Computed values

BaB2C2 [I4/mcm] was studied in r2SCAN, where its one-dimensional rms displacement of Ba atoms at 298 K equals 0.082 Å, its one-dimensional rms displacement of B atoms at 298 K equals 0.069 Å and its one-dimensional rms displacement of C atoms at 298 K equals 0.076 Å.

MoCr2SiO6 [P1] was studied in r²SCAN+U, where its one-dimensional rms displacement of Cr atoms at 298 K equals 0.061 Å, its one-dimensional rms displacement of Mo atoms at 298 K equals 0.053 Å, its one-dimensional rms displacement of Si atoms at 298 K equals 0.056 Å and its one-dimensional rms displacement of O atoms at 298 K equals 0.067 Å.